DFT results

We ran r2SCAN+rVV10 on TiNiSi-type LaPtSn and found that its net magnetic moment is 0.00 μB/formula unit.

When Co2 Ru3 (I4/mmm) is calculated with HSEsol (remark: another spin order may be lower), the net magnetic moment is 5.87 μB/formula unit.

When Ca3 Fe2 O6 (R-3c) is calculated with PBEsol (remark: another spin order may be lower), the net magnetic moment is 6.00 μB/formula unit.

We ran r2SCAN on Co4 Mn1 Pr1 (F-43m) (remark: 4f moments left out) and found that its net magnetic moment is 10.14 μB/formula unit.

We ran r2SCAN+rVV10 on I1 Pr1 Rh1 (P-3m1) (remark: 4f moments left out) and found that its net magnetic moment is 0.00 μB/formula unit.

We ran r2SCAN+U on Cu2 Mo1 O4 (Ibam) and found that its net magnetic moment is 0.00 μB/formula unit.

We ran WC on Cu3 Ti4 W1 (P4/mmm) (remark: another spin order may be lower) and found that its net magnetic moment is 1.97 μB/formula unit.

When Gd2Cu2GeSn (P-6m2) is calculated with LDA (remark: another spin order may be lower), the net magnetic moment is 14.07 μB/formula unit.

We ran r2SCAN on Cu2 Ge1 S4 Sr1 (I222) and found that its net magnetic moment is 0.00 μB/formula unit.

When Ag2 Nb2 S5 (Pnma) is calculated with r2SCAN+rVV10, the net magnetic moment is 0.00 μB/formula unit.

When Al1 Co7 (Fm-3m) is calculated with PBEsol, the net magnetic moment is 9.46 μB/formula unit.

When Cl6 Cs2 Cu1 Mn1 (I4/mmm) is calculated with EV93, the net magnetic moment is 4.0 μB/formula unit.

We ran r2SCAN on Al8 Fe1 Y2 (P4/mmm) and found that its net magnetic moment is 0.00 μB/formula unit.

We ran r2SCAN+rVV10 on Au2 Hg2 Te4 Zn1 (I-42m) and found that its net magnetic moment is 0.00 μB/formula unit.

We ran r2SCAN+rVV10 on Ca3 O12 Sn4 Sr1 (Pm) and found that its net magnetic moment is 0.00 μB/formula unit.

When Mn3 Se2 (P4mm) is calculated with PBEsol (remark: another spin order may be lower), the net magnetic moment is 5.84 μB/formula unit.

We ran r2SCAN on Co3 Ge2 Nb3 Si1 (P-62m) (remark: another spin order may be lower) and found that its net magnetic moment is 2.30 μB/formula unit.

We ran r2SCAN+U on B6 Mn1 O18 Sc1 Sr6 (P-1) (remark: the magnetic order is undecided) and found that its net magnetic moment is 4.00 μB/formula unit.

When F5 Gd1 Sr1 (P4/mmm) is calculated with PBEsol (remark: another spin order may be lower), the net magnetic moment is 7.0 μB/formula unit.

When Be1 F4 Sn1 (P2_1) is calculated with r2SCAN, the net magnetic moment is 0.00 μB/formula unit.

When Ni3Sn4 (C2/m) is calculated with PBEsol, the net magnetic moment is 0.00 μB/formula unit.

When NpGe3 (Pm-3m) is calculated with r2SCAN, the net magnetic moment is 0.00 μB/formula unit.

When Cu1 Ni1 V2 (P2_1/m) is calculated with r2SCAN, the net magnetic moment is 0.00 μB/formula unit.

We ran r2SCAN on IrCo5Ni (I4mm) (remark: another spin order may be lower) and found that its net magnetic moment is 10.65 μB/formula unit.